PBEsol+DMFT run on 1T-VTe2 (P-3m1, trigonal), strained +4.5% in shear between [1-100] and [11-20] finished: largest lasting moment of a d shell in the paramagnet = 1.117 μB, largest instantaneous moment of a d shell = 2.162 μB, mass enhancement of the quasiparticles = 2.116
PBEsol+DMFT run on Cu3NiCo4 (R-3m, rhombohedral) finished: largest lasting moment of a d shell in the paramagnet = 0.925 μB, largest instantaneous moment of a d shell = 1.625 μB, mass enhancement of the quasiparticles = 2.423
r²SCAN run on Na6Sn2S7 (C2/c) finished: theoretical band gap = 2.65 eV
r2SCAN+rVV10 run on HfNa2RbCl8 (P2/m, monoclinic) finished: states at Fermi level with spin-orbit coupling = 0.05 per eV per atom, cohesive energy with spin-orbit coupling = 3.63 eV/atom
r²SCAN run on BiRh2Ti2Sb (Pm, monoclinic) finished: bulk over shear modulus = 2.72, longitudinal sound speed = 4.92 km/s, transverse sound speed = 2.44 km/s, mean sound speed = 2.74 km/s, Debye temperature = 303 K, minimum lattice thermal conductivity = 0.75 W/(m K)
r²SCAN run on B2 NiAl (Pm-3m), dilute Ru solute (remark: it replaces Ni; with a chemical potential of -0.83 eV for the replaced atom) finished: heat of solution from its element = -0.90 eV
r2SCAN+rVV10 run on VOF3 (P2_1/c, monoclinic), excess electron self-trapped as a small polaron finished: trapping energy = 0.82 eV, level below conduction band = 1.74 eV, distortion energy = 0.92 eV, hopping barrier = 0.30 eV
r²SCAN run on MnFeB (Ima2), (011) surface finished: surface energy = 2.79 J/m2
r2SCAN+rVV10 run on Pd3CaSr2Sb4 (P-4m2, tetragonal) finished: bulk modulus = 70 GPa
r2SCAN+D3(BJ) run on C20H8S2 (P21/c), at 1.5 GPa (remark: doubtful) finished: hole mass (harmonic mean over directions) = 3.460 m_e
r2SCAN+rVV10 run on V2CrS6 (P2/c, monoclinic), temp. 300 K finished: median free path (heat carriers) = 56 nm, median speed (heat carriers) = 2.9 km/s, median lifetime (heat carriers) = 17 ps
r2SCAN+rVV10 run on K2SnSb2Se6 (P-3) finished: field gradient Vzz (K) = -0.58 ×10²¹ V/m², field gradient's asymmetry (K) = 0.00, quadrupole coupling size (K) = 0.850 MHz, highest NQR line (K) = 0.425 MHz, field gradient Vzz (Sn) = -1.06 ×10²¹ V/m², field gradient's asymmetry (Sn) = 0.00
SCAN+rVV10 run on TlOsOCl4 (C2/m, monoclinic), biaxially strained by +1% in the (100) plane finished: density of states within about 0.2 eV of the Fermi level = 0.443 states/eV per atom
r2SCAN+rVV10 run on Fm-3m Co2FeAl(111) on a R-3m CdCl2(0001) substrate (remark: this method failed a lab check: work of separation) finished: work of separation = 0.643 J/m²
r2SCAN+rVV10 shifted to the HSE06 gap run on PaNaCsBr6 (P-31c, trigonal) finished: refractive index at long wavelengths = 1.64, electronic permittivity = 2.68, refractive index at 589 nm = 1.66, birefringence at long wavelengths = 0.000, birefringence at 589 nm = 0.000, Abbe number = 39
r2SCAN+rVV10 run on InC (P-3m1, trigonal) finished: formation energy = 0.03 eV/atom
r²SCAN run on TaBi6O12 (R-3, rhombohedral) finished: formation energy = -1.58 eV/atom
r²SCAN run on Ru5Ge (P2/m, monoclinic), +2% uniaxial deformation along [010] finished: lowest optical phonon at the zone centre (negative if imaginary) = 45.96 cm⁻¹
r²SCAN run on Ga4Cu5Mg2 (Fmmm, orthorhombic) finished: plasma frequency = 5.15 eV, rms Fermi velocity = 7.60 ×10⁵ m/s, resistivity times mean free path = 15.0 ×10⁻¹⁶ Ω m², lowest plasma frequency = 4.54 eV, highest plasma frequency = 6.10 eV, resistivity times mean free path along best axis = 10.2 ×10⁻¹⁶ Ω m²
r2SCAN+rVV10 run on TaSmON2 perovskite, (100) surface plane finished: surface energy = 1.88 J/m2
r2SCAN + spin-orbit coupling run on K3VO8C (Cm, monoclinic), valence-band holes (remark: The holes are so heavy that they may hop rather than move in bands, which the calculation assumes) finished: highest power factor over relaxation time (300 K) = 2.6 ×10¹⁰ W/(m K² s), highest power factor over relaxation time (600 K) = 1.6 ×10¹⁰ W/(m K² s), highest power factor over relaxation time (900 K) = 1.4 ×10¹⁰ W/(m K² s)
r2SCAN+rVV10 run on C11H15NO7S2V (P-1) finished: magnetisation = 0.032 T
r²SCAN run on MgCa2AsP (Cmc2_1, orthorhombic), temp. 300 K finished: lattice thermal conductivity = 3.6 W/(m K), isotopically pure lattice thermal conductivity = 3.6 W/(m K), lattice thermal conductivity in 100 nm grains = 2.5 W/(m K), lattice thermal diffusivity = 2.3 mm²/s, isochoric heat capacity = 1.56 MJ/(m³ K), heat capacity weighted anharmonic linewidth percent of frequency = 1.2
r²SCAN run on Th2FeSe5 (C2/c, monoclinic) finished: field gradient Vzz (Fe) = -12.4 ×10²¹ V/m², field gradient's asymmetry (Fe) = 0.99, field gradient Vzz (Th) = -14.4 ×10²¹ V/m², field gradient's asymmetry (Th) = 0.77, quadrupole coupling size (Th) = 1083 MHz, highest NQR line (Th) = 297 MHz